Gd2(SO4)3 (R-3c, No. 167) was studied in DFT-r2SCAN, where its magnetic moment equals 14.00 μB/formula unit.
Within DFT-HSE06, CaCu6O8 (Fm-3m, No. 225) (remark: the magnetic order is undecided) is found to have a magnetic moment of 2.00 μB/formula unit.
Within DFT-r2SCAN, Be4AlO4N (Imm2, No. 44) is found to have a magnetic moment of 0.00 μB/formula unit.
SrP (P-62m, No. 189) was studied in HSEsol, where its magnetic moment equals 0.00 μB/formula unit.
Within DFT-HSE06, CsFeSiO4 (Pmc2_1, No. 26) is found to have a magnetic moment of 0.00 μB/formula unit.
Mn3VO4 (Cmmm, No. 65) was studied in r2SCAN+U, where its magnetic moment equals 0.00 μB/formula unit.
Within DFT-r2SCAN, β-ZnP2O6 is found to have a magnetic moment of 0.00 μB/formula unit.
Within DFT-r2SCAN, monoclinic GeP is found to have a magnetic moment of 0.00 μB/formula unit.
RbKMgF4 (R3m) was studied in PBE0, where its magnetic moment equals 0.00 μB/formula unit.
Within DFT-r2SCAN, Hf2BeGe3Se (P4/nmm) is found to have a magnetic moment of 0.00 μB/formula unit.
Within DFT-r2SCAN, CrSi3 (P6_222, No. 180) is found to have a magnetic moment of 0.00 μB/formula unit.
CoNiSi4 (P4/mmm, No. 123) was studied in DFT-r2SCAN, where its magnetic moment equals 0.00 μB/formula unit.